At the r2SCAN level, LaPtBi in P63mc shows a total magnetic moment of 0.00 μB/formula unit.

At the r2SCAN level, rhombohedral LiNdTeS in No. 166 (remark: 4f moments left out) shows a total magnetic moment of 0.00 μB/formula unit.

According to optB86b-vdW, BaCu2Se2 in I4/mmm has a total magnetic moment of 0.00 μB/formula unit.

According to r2SCAN, orthorhombic MnAl<sub>2</sub>Ge in No. 63 has a total magnetic moment of 0.00 μB/formula unit.

At the r2SCAN level, rhombohedral Ba<sub>2</sub>Mg<sub>14</sub>Zn<sub>3</sub> in No. 166 shows a total magnetic moment of 0.00 μB/formula unit.

At the r2SCAN level, cubic strontium pyrotantalate in No. 227 shows a total magnetic moment of 0.00 μB/formula unit.

According to r2SCAN+U, monoclinic sodium manganese dioxide has a total magnetic moment of 0.00 μB/formula unit.

According to r2SCAN+rVV10, tetragonal KGaSe<sub>2</sub> in No. 140 has a total magnetic moment of 0.00 μB/formula unit.

At the PBEsol level, TiAg in Pm-3m (remark: another spin order may be lower) shows a total magnetic moment of 0.97 μB/formula unit.

At the r2SCAN+rVV10 level, V2NbSe4Te2 in P-6m2 (remark: another spin order may be lower) shows a total magnetic moment of 3.05 μB/formula unit.

According to PBEsol, CrB-type ThCo has a total magnetic moment of 0.00 μB/formula unit.

At the PBE level, MgZrCu2Sn2 in I-42d shows a total magnetic moment of 0.00 μB/formula unit.